Task: estimate the BEEF-vdW result for trigonal Al1 C1 Ta1 Ti1 in No. 164.
Answer: ΔH_f -0.64 eV/atom

Task: estimate the r2SCAN result for monoclinic Br2 Cs3 F6 Sb1 in No. 12.
Answer: ΔH_f -2.48 eV/atom

Q: What does r2SCAN give for cubic Co1 Cu1 Zr2 in No. 225?
A: The ΔH_f is -0.20 eV/atom.

Task: estimate the SCAN result for trigonal S2 Se2 Sn1 W1 in No. 156 (remark: doubtful: it includes the strain energy of another functional's geometry).
Answer: ΔH_f -0.29 eV/atom

Q: What does LDA give for rhombohedral Ca4 Pd1 Pt2 in No. 166 (remark: doubtful: it includes the strain energy of another functional's geometry)?
A: The ΔH_f is -0.78 eV/atom.

Q: What does r2SCAN give for monoclinic Ba1 Ga1 N1 in No. 12?
A: The ΔH_f is -0.63 eV/atom.

Task: estimate the HSE06 result for orthorhombic B2 Pt1 in No. 59 (remark: doubtful: it includes the strain energy of another functional's geometry).
Answer: ΔH_f 0.17 eV/atom

Task: estimate the PBEsol result for trigonal Al2 Co1 Mo8 S20 in No. 164.
Answer: ΔH_f -0.90 eV/atom

Q: What does HSE06 give for YbRuO3 in Pnma (remark: doubtful: it includes the strain energy of another functional's geometry)?
A: The ΔH_f is -2.15 eV/atom.

Q: What does r2SCAN give for orthorhombic Hf3 N5 Y1 in No. 63?
A: The ΔH_f is -1.81 eV/atom.

Task: estimate the HSE06 result for orthorhombic Cu1 Nb1 Ni1 in No. 28 (superlattice with 2/2 periodicity) (remark: doubtful: it includes the strain energy of another functional's geometry).
Answer: ΔH_f 0.12 eV/atom

Q: What does r2SCAN+rVV10 give for tetragonal As2 Ca1 F12 in No. 115?
A: The ΔH_f is -2.70 eV/atom.

Q: What does r2SCAN give for monoclinic In1 Mg1 N3 Si1 in No. 4?
A: The ΔH_f is -0.89 eV/atom.

Task: estimate the r2SCAN+rVV10 result for orthorhombic In1 Na1 P2 S6 in No. 43.
Answer: ΔH_f -0.65 eV/atom

Q: What does r2SCAN+D3(BJ) give for monoclinic Ca1 Ga4 O7 in No. 15?
A: The ΔH_f is -2.33 eV/atom.

Task: estimate the r2SCAN result for tetragonal Cd3 Mg4 O7 in No. 139.
Answer: ΔH_f -2.19 eV/atom

Task: estimate the r2SCAN result for tetragonal Ag3 Mg1 Pd4 in No. 139.
Answer: ΔH_f -0.25 eV/atom

Task: estimate the LDA result for tetragonal Ir1 Pb1 Sn1 in No. 129 (superlattice with 1/1 periodicity).
Answer: ΔH_f -0.10 eV/atom

Q: What does vdW-DF2 give for orthorhombic Ca1 In4 Ir1 in No. 51?
A: The ΔH_f is -0.26 eV/atom.

Experiment gives MoS2 (molybdenite, P63/mmc) a formation enthalpy of -271.8 kJ/mol (298.15 K).
Q: What does HSE06+D3(BJ) give for 3R-MoS2 in R3m?
A: The ΔH_f is -1.08 eV/atom.

Task: estimate the r2SCAN result for tetragonal Co2 Pt9 Rh1 in No. 123.
Answer: ΔH_f -0.10 eV/atom

Task: estimate the WC result for hexagonal Cu1 K2 in No. 191.
Answer: ΔH_f 0.56 eV/atom

Experiment gives LaAl2 (Fd-3m) a formation enthalpy of -150.7 kJ/mol, or -0.5206 eV/atom.
Task: estimate the HSEsol result for cubic Laves phase LaAl2 in Fd-3m.
Answer: ΔH_f -0.58 eV/atom

Task: estimate the HSE06 result for La2CdZnSb2O2 in P-4m2.
Answer: ΔH_f -1.88 eV/atom

Q: What does OFR2 give for monoclinic Ca2 N2 Se1 in No. 15 (remark: doubtful: it includes the strain energy of another functional's geometry)?
A: The ΔH_f is -1.17 eV/atom.

Q: What does r2SCAN+rVV10 give for monoclinic Al1 Bi1 F4 Se2 in No. 12?
A: The ΔH_f is -2.40 eV/atom.

Q: What does r2SCAN+rVV10 give for triclinic C8H14NO7V in No. 2?
A: The ΔH_f is -0.67 eV/atom.

Q: What does LDA give for trigonal C2 Mg2 Ta1 Ti3 in No. 156 (remark: doubtful: it includes the strain energy of another functional's geometry)?
A: The ΔH_f is -0.46 eV/atom.

Task: estimate the r2SCAN result for tetragonal Mn1 Si3 Ta4 in No. 140.
Answer: ΔH_f -0.61 eV/atom

Measurements on LaB6 (Pm-3m) find a formation enthalpy of -400 kJ/mol (cubic hexaboride).
Q: What does r2SCAN+D4 give for LaB6 in Pm-3m?
A: The ΔH_f is -0.64 eV/atom.

Task: estimate the MS-PBEl result for monoclinic Al6 Cu1 Ni1 Rh4 in No. 12 (remark: doubtful: it includes the strain energy of another functional's geometry).
Answer: ΔH_f -0.92 eV/atom

Task: estimate the r2SCAN result for tetragonal Ba1 Ge1 Li2 S4 in No. 121.
Answer: ΔH_f -1.46 eV/atom